Calculated properties

| formula | space group | system | functional | remark | result |
|---|---|---|---|---|---|
| TaN (100) [Fm-3m] on a NiSi (111) [Pnma] substrate | - | - | r2SCAN+rVV10 | - | interfacial work of separation 2.83 J/m²; minimum atom–atom distance between film and substrate 1.94 Å |
| monoclinic GeIrTe | P21/c | holes | r2SCAN + SOC | The undoped crystal's own electrons and holes change the coefficient by 10 μV/K or more up to 10¹⁸ per cm³ at 900 K, and the second set's often at heavier doping and lower temperature too. Those values hang on the gap, and on giving electrons and holes the same relaxation time. r2SCAN usually makes a gap too narrow. HSE06 gives these bands a gap of 1.32 eV | thermopower at 600 K for a doping level of 1e+18 cm⁻³ 638 uV/K; thermopower at 600 K for a doping level of 1e+19 cm⁻³ 441 uV/K; thermopower at 600 K for a doping level of 1e+20 cm⁻³ 254 uV/K; thermopower at 600 K for a doping level of 1e+21 cm⁻³ 110 uV/K |
| hexagonal CuSnBi | P63mc | - | optB88-vdW | without LO-TO splitting | highest optical phonon frequency at Γ 156 cm⁻¹ |
| monoclinic BaGaAs | C2/m | - | r2SCAN+rVV10 | - | volume-normalised absorption cross-section of a small spherical particle in water over 400–700 nm 10 μm²/μm³; volume-normalised absorption cross-section of a small spherical particle in water over 700–1350 nm 4.1 μm²/μm³ |
| cubic LuAl | Pm-3m | +0.8% uniaxial strain along [001] | optB86b-vdW | - | min. optical phonon freq. at Γ (imag. as negative) 233.3 cm⁻¹ |
| MnGa3O6 | P-1 | - | r2SCAN+U | - | largest atom-resolved magnetic moment 3.27 μB; saturation magnetisation μ_0M_s 0.00 T; FM stabilisation energy against the most favourable competing order -17 meV per magnetic atom |
| cubic Ba2NiTaO6 | Fm-3m | - | r2SCAN meta-GGA | the magnetic order is undecided | largest atom-resolved magnetic moment 1.62 μB; saturation magnetisation μ_0M_s 0.09 T |
| InSn5Te6 | C2/m | - | r2SCAN+rVV10 | - | n(In 5s) per atom summed over filled states 1.6; DOS-weighted average of E − EF over occupied In 5s states -4.37 eV; n(In 5p) per atom summed over filled states 1.5; n(Sn 5s) per atom summed over filled states 1.9; DOS-weighted average of E − EF over occupied Sn 5s states -6.35 eV; n(Sn 5p) per atom summed over filled states 2.0 |
| pyrite-type zinc peroxide | - | (1 1 0) slab, 3.4 Å film | HSE06 hybrid DFT | - | mean nearest-neighbour distance 1.637 Å; slab thickness between the outermost nuclei 3.149 Å; shortest nearest-neighbor distance 1.464 Å |
| ZnGa2SeSTe2 | P1 | -2% biaxial strain in the (100) plane | DFT (PBEsol) | doubtful | total (electronic + ionic) dielectric constant 12.3 |
| monoclinic tin niobate | C2/c | tin self-interstitial | HSE06 hybrid DFT | - | trap level Et − Ev (+4/+2) 1.53 eV; trap depth Ec − Et (+4/+2) 0.97 eV |
| trigonal BaSn(SO4)2 | P-3 | - | r2SCAN meta-GGA | - | n(Ba 5p) per atom summed over filled states 6.0; occupied Ba 5p band centre relative to the VBM -11.13 eV; n(Sn 5s) per atom summed over filled states 1.9; occupied Sn 5s band centre relative to the VBM -3.16 eV; n(Sn 5p) per atom summed over filled states 0.8; occupied Sn 5p band centre relative to the VBM -5.46 eV |
| hexagonal Hf3Ti | P63/mmc | - | r2SCAN meta-GGA | - | bulk modulus K 111 GPa |
| monoclinic BBO | P21/c | - | r2SCAN+rVV10 | - | heat of formation -2.95 eV per atom |
| monoclinic YAu6Ga | C2/m | - | r2SCAN meta-GGA | - | shear modulus 19.8 GPa; tensile modulus 56.2 GPa; Poisson's coefficient ν 0.42; D_calc 15.1 g/cm3; hydrostatic bulk modulus 116 GPa; elastic anisotropy index Aᵁ 2.4 |
| orthorhombic HfGe | Pnma | - | r2SCAN+rVV10 | - | shear modulus 76 GPa; tensile modulus 193 GPa |
| orthorhombic CaCuSn4 | Cmcm | - | r2SCAN meta-GGA | - | D(EF) with spin-orbit interaction 0.44 per eV per atom |
| marcasite-type ruthenium ditelluride | - | at 300 K | r2SCAN meta-GGA | - | 100 × F_cubic/F_harmonic at classical thermal displacements 12; percentage contribution of four-phonon processes to the scattering of heat-carrying phonons 4; percentage of κ_lat carried by phonon coherences 0.00 |
| tetragonal Ti4Co5Ga | P4/mmm | - | r2SCAN meta-GGA | - | shear modulus 92.5 GPa; tensile modulus 234 GPa; Poisson's coefficient ν 0.26; D_calc 7.10 g/cm3; hydrostatic bulk modulus 164 GPa; elastic anisotropy index Aᵁ 0.03 |
| Sr2AgZnF8 | P-1 | - | r2SCAN meta-GGA | - | main component Vzz of the EFG tensor at Ag -10.2 ×10²¹ V/m²; EFG asymmetry parameter η at the Ag site 0.36; main component Vzz of the EFG tensor at Sr 0.68 ×10²¹ V/m²; EFG asymmetry parameter η at the Sr site 0.98; Sr quadrupolar coupling constant CQ (absolute value) 5.02 MHz; position of the highest-frequency peak in the strontium NQR spectrum 0.768 MHz |
| orthorhombic Y3In5 | Cmcm | - | r2SCAN meta-GGA | - | R(450 nm) 52 %; R(550 nm) 53 %; R(633 nm) 56 %; R(650 nm) 56 % |
| triclinic C4F12P2 | P-1 | at 0.5 GPa | rVV10 | - | mean atomic volume 12.8 Å3/atom |
| hexagonal Zr3RhIr2Ga3 | P-62m | - | r2SCAN meta-GGA | - | shear modulus 61.1 GPa; tensile modulus 164 GPa; Poisson's coefficient ν 0.34; D_calc 10.5 g/cm3; hydrostatic bulk modulus 169 GPa; elastic anisotropy index Aᵁ 1.7 |
| kotoite (magnesium orthoborate) | - | boron-site silicon | DD-RSH-CAM | - | trap level Et − Ev (+1/-1) 7.19 eV; trap depth Ec − Et (+1/-1) 2.51 eV |